Calculated properties

Formula & Space group & System & Method & Isotopically pure average lattice thermal conductivity at 300 K (r2SCAN, BTE) [W m⁻¹ K⁻¹] & r2SCAN BTE 4ph share of heat-carrying phonon scattering at T = 300 K [%] & Phonon mean free path at which the normalized cumulative κ_L reaches 0.5 (BTE with r2SCAN, T = 300 K) [nm] \\
\hline
PdSnS4 & R-3m & temperature: 300 & r2SCAN+rVV10 & 37.42 & 6.0 & 107.1 \\